Calculated properties

| formula | space group | method | calculated E_onset − Eg [eV] | energy at which direct absorption first reaches 10 per micrometre [eV] | α at 589 nm (direct transitions only) [per μm] | ideal solar conversion efficiency of a 0.5 micron thick PV cell without phonon-assisted absorption [%] |
|---|---|---|---|---|---|---|
| WK₂Cl₄F₂ | C2/m | r²SCAN+U+rVV10 shifted to the HSE06 gap | 1.61 | 3.62 | 0.00 | 3.3 |
| SrSb2Se4 | Cmcm | r²SCAN+rVV10 shifted to the HSE06 gap | 0.28 | 1.38 | 34 | 11.4 |
| lithium thallium niobium chloride LiTlNbCl₆ | P-31c | r²SCAN+rVV10 shifted to the HSE06 gap | 0.09 | 1.70 | 0.00 | 13.6 |
| cesium potassium tantalum telluride CsK₂TaTe₄ | I-42m | r²SCAN+rVV10 shifted to the HSE06 gap | 0.05 | 2.43 | 3.0 | 23.4 |
| Sr2BiPuO6 | C2/m | r²SCAN shifted to the HSE06 gap | 0.52 | 3.12 | 0.00 | 7.9 |
| Fr2VBr6 | I4/mmm | r²SCAN+U+rVV10 shifted to the HSE06 gap | 0.29 | 2.11 | 9.0 | 21.1 |
| barium silver lead fluoride BaAg₂PbF₈ | I-4 | r²SCAN shifted to the HSE06 gap | 0.10 | 2.79 | 1.1 | 19.5 |
| sodium bismuth uranium sulfide Na₃Bi₃US₈ | R-3m | r²SCAN+rVV10 shifted to the HSE06 gap | 0.67 | 4.12 | 0.00 | 6.1 |